First-principles data

Q: What does r2SCAN+rVV10 give for PbCl2-type SnCl2?
A: The phonon contribution to the Helmholtz free energy (T = 50 K) is 21 meV/atom, the phonon contribution to the Helmholtz free energy (T = 100 K) is 14 meV/atom, the phonon contribution to the Helmholtz free energy (T = 200 K) is -14 meV/atom, the phonon contribution to the Helmholtz free energy (T = 298 K) is -54 meV/atom, the phonon contribution to the Helmholtz free energy (T = 600 K) is -219 meV/atom and the phonon contribution to the Helmholtz free energy (T = 1000 K) is -497 meV/atom.

Q: What does r2SCAN+U give for Li2AgPuCl6 (R3, #146)?
A: The main component Vzz of the EFG tensor at Ag is 2.65 ×10²¹ V/m² and the EFG asymmetry parameter η at the Ag site is 0.03.

Task: estimate the r2SCAN+rVV10 result for PdNF (P-1, #2).
Answer: Pd 4d projected DOS at the Fermi level (states/eV per Pd atom) 0.62, N 2p projected DOS at the Fermi level (states/eV per N atom) 0.026 and F 2p projected DOS at the Fermi level (states/eV per F atom) 0.10

Task: estimate the HSE06 result for Ti3Ir2PdGaAl2 (Amm2, #38).
Answer: N(E) within ~0.2 eV of EF 0.141 states/eV per atom